{"compound": "Zr2P2S", "space_group": "P-3m1", "method": "GGA-PBEsol", "remark": "doubtful: it relaxed to a cell whose proportions differ from the given one's by over 8%", "volume of the unit cell (Z = 1) [Å³]": 87.78, "volume per atom [Å³]": 17.56}
{"compound": "YLuAl4C4", "space_group": "P4/m, tetragonal", "method": "r2SCAN meta-GGA", "volume of the unit cell [Å³]": 150.1, "number of atoms in the cell": 10}
{"compound": "Sc4Ru", "space_group": "R-3m, rhombohedral", "method": "r2SCAN meta-GGA", "volume of the unit cell (hexagonal axes) [Å³]": 314.0, "number of formula units Z": 3}
{"compound": "W2IrCu", "space_group": "Fmmm, orthorhombic", "method": "HSE06 hybrid DFT", "volume of the unit cell (Z = 4) [Å³]": 228.8}
{"compound": "silica", "space_group": "I41/amd, tetragonal", "method": "CHGNet 0.3.0 (machine-learned potential)", "volume of the unit cell [Å³]": 104.2, "number of atoms in the cell": 12}
{"compound": "ScAuS2", "space_group": "R-3m", "method": "PET-OMat-S (machine-learned potential)", "volume of the unit cell (hexagonal axes, 12 atoms) [Å³]": 233.3}
{"compound": "WC-type molybdenum mononitride", "method": "r2SCAN meta-GGA", "volume of the unit cell (2 atoms) [Å³]": 20.23, "volume per atom [Å³]": 10.12}
{"compound": "Li2MgF4", "space_group": "C2/m, monoclinic", "method": "rev-vdW-DF2", "volume of the unit cell (14 atoms) [Å³]": 158.2}
{"compound": "L12 triiron aluminide", "method": "r²SCAN+rVV10", "volume of the unit cell (Z = 1) [Å³]": 47.98, "volume per atom [Å³]": 11.99}
{"compound": "CaAl2Se4", "space_group": "I-4, tetragonal", "method": "HSE06 hybrid DFT", "volume of the unit cell (Z = 2) [Å³]": 377.5}
{"compound": "InAlS2", "space_group": "C2/m, monoclinic", "method": "GGA-PBEsol", "volume of the unit cell (16 atoms) [Å³]": 394.0}
{"compound": "Mn2Ru(CN)6", "space_group": "P-31m", "method": "r2SCAN meta-GGA", "volume of the unit cell (15 atoms) [Å³]": 211.6}
{"compound": "UCuP2", "space_group": "I4/mmm, tetragonal", "method": "PET-OMat-S (machine-learned potential)", "volume of the unit cell (16 atoms) [Å³]": 263.2}
{"compound": "CaAs2", "space_group": "P21/m, monoclinic", "method": "optB88-vdW", "volume of the unit cell [Å³]": 141.1, "number of formula units Z": 2}
{"compound": "Na4Ga3Ge3O12(BH4)", "space_group": "P-43n", "method": "r2SCAN meta-GGA", "volume of the unit cell [Å³]": 753.3, "number of atoms in the cell": 54, "volume per atom [Å³]": 13.95}
{"compound": "gadolinium aluminate", "space_group": "R-3c, rhombohedral", "method": "GGA-PBEsol", "volume of the unit cell (hexagonal axes) [Å³]": 306.9, "number of formula units Z": 6}
{"compound": "Al3PAs2", "space_group": "Imm2", "method": "GGA-PBE", "volume of the unit cell [Å³]": 271.2, "number of atoms in the cell": 12, "volume per atom [Å³]": 22.60}
{"compound": "Li3Fe3PdO8", "space_group": "R-3m, rhombohedral", "method": "MACE-MPA-0 (machine-learned potential)", "volume of the unit cell (hexagonal axes) [Å³]": 473.4, "number of atoms in the cell": 45, "volume per atom [Å³]": 10.52}
{"compound": "PrNb3O9", "space_group": "Pna21, orthorhombic", "method": "r2SCAN meta-GGA", "volume of the unit cell [Å³]": 629.2, "number of atoms in the cell": 52}
{"compound": "LaIn2O4", "space_group": "Cmcm, orthorhombic", "method": "GGA-PBEsol", "volume of the unit cell (28 atoms) [Å³]": 397.1}
{"compound": "NbRu5CoAl5", "space_group": "I-4m2", "method": "HSE06 hybrid DFT", "volume of the unit cell [Å³]": 318.4, "number of formula units Z": 2}
{"compound": "NiAg2In3", "space_group": "P3m1", "method": "MACE-MPA-0 (machine-learned potential)", "volume of the unit cell [Å³]": 122.3, "number of formula units Z": 1}
{"compound": "Cs3Rb2Br2Cl3", "space_group": "P4/mmm, tetragonal", "method": "r²SCAN+rVV10", "volume of the unit cell [Å³]": 340.2, "number of formula units Z": 1}
{"compound": "Pd2CuZn", "space_group": "P4mm, tetragonal", "method": "GGA-PBEsol", "volume of the unit cell [Å³]": 53.43, "number of atoms in the cell": 4, "volume per atom [Å³]": 13.36}